DFT results

1. InCo$_2$La$_2$ in Pbam: r²SCAN unit-cell volume (20 atoms) 472.6 Å³
2. β-AlNi: r2SCAN+D4 unit-cell volume 23.24 Å³, number of formula units Z 1
3. Ge$_3$Si$_2$ in R$\bar{3}$m: Tersoff (force field) cell volume (hexagonal axes) 646.0 Å³, number of formula units Z 6, volume per atom 21.53 Å³
4. cotunnite-type PbF$_2$: PET-OMat-S (machine-learned potential) volume of the conventional unit cell 202.3 Å³, number of atoms in the cell 12
5. FeLi$_2$F$_4$ in I4$_1$/amd: r2SCAN+U volume of the unit cell (Z = 4) 280.6 Å³, volume per atom 10.02 Å³
6. InY$_2$RbS$_4$ in P$\bar{6}$m2: HSE06 cell volume (Z = 1) 212.4 Å³, volume per atom 26.55 Å³
7. Pt3Zn3SnSb in Pmm2: PBE conventional cell volume (Z = 1) 139.6 Å³
8. MoI$_3$ in C2/m: BEEF-vdW unit-cell volume 641.7 Å³, number of atoms in the cell 16, volume per atom 40.10 Å³
9. GeSi$_3$ in Pmc2$_1$: PBEsol conventional cell volume 164.9 Å³, number of formula units Z 2, volume per atom 20.62 Å³
10. stibnite (Sb$_2$S$_3$): LAK conventional cell volume 557.2 Å³, number of atoms in the cell 20
11. MoCoGa in F-43m: r²SCAN volume of the unit cell 173.9 Å³, number of formula units Z 4, volume per atom 14.49 Å³
12. HgCaK$_2$Cl$_6$ in R3: r2SCAN+rVV10 volume of the conventional unit cell (hexagonal axes, Z = 3) 844.8 Å³, volume per atom 28.16 Å³
13. ZrAgO$_3$ in P2$_1$/c: r²SCAN volume of the conventional unit cell 995.2 Å³, number of formula units Z 16
14. GaHg$_2$AgSe$_2$S$_2$ in Cm: HISS unit cell volume (16 atoms) 406.0 Å³
15. BiScS$_3$ in P$\bar{1}$: PBEsol unit-cell volume (20 atoms) 482.6 Å³, volume per atom 24.13 Å³
16. LiAlC in R-3m: r²SCAN unit cell volume (hexagonal axes, 18 atoms) 185.2 Å³
17. RuCuNi$_6$Co$_4$ in I4/mmm: SevenNet-0 (machine-learned potential) unit cell volume (24 atoms) 272.1 Å³
18. Cd$_3$SeTe$_2$ in Imm2: Stillinger-Weber (force field) unit cell volume 381.2 Å³, number of formula units Z 2
19. VTa$_2$CN$_2$ in P3m1: PBE unit cell volume 62.79 Å³, number of formula units Z 1, volume per atom 10.47 Å³
20. ScSe$_2$ in C2/m: r²SCAN volume of the conventional unit cell (Z = 4) 277.9 Å³
21. RbInSnBr6 in P312: PBEsol volume of the unit cell 345.1 Å³, number of atoms in the cell 9
22. SrSnSe2 in Cm: PET-MAD-S 1.6 (machine-learned potential) unit cell volume 238.5 Å³, number of formula units Z 2
23. La$_8$N$_4$Te$_3$Se$_3$ in Pm: PBEsol volume of the conventional unit cell (18 atoms) 468.2 Å³, volume per atom 26.01 Å³
24. Ni$_2$Pd$_2$GeSi in P4mm: PBEsol unit cell volume 77.09 Å³, number of formula units Z 1, volume per atom 12.85 Å³
25. V$_2$CrNa$_2$Se$_6$ in C2/m: r²SCAN cell volume 483.1 Å³, number of atoms in the cell 22
26. TiHf$_2$N$_2$ in Immm: r²SCAN cell volume V (Z = 2) 129.8 Å³
27. Ni$_2$Fe in Pnma: r²SCAN cell volume V 132.0 Å³, number of formula units Z 4
28. VCrRbCl$_6$ in P$\bar{3}$1c: HSE06 cell volume V 514.5 Å³, number of atoms in the cell 18
29. Sn$_2$ZrS$_4$Se$_2$ in C2/m: r2SCAN+D3(BJ) conventional cell volume (Z = 2) 436.0 Å³
30. SnMnN$_2$ in I$\bar{4}$2d: r²SCAN (remark: not the ground state) unit-cell volume 228.1 Å³, number of formula units Z 4, volume per atom 14.26 Å³
31. La3MgIn in C2/m: r²SCAN volume of the conventional unit cell 651.4 Å³, number of atoms in the cell 20, volume per atom 32.57 Å³
32. Co$_2$TcTi in Fm$\bar{3}$m: PBE volume of the unit cell 211.2 Å³, number of atoms in the cell 16, volume per atom 13.20 Å³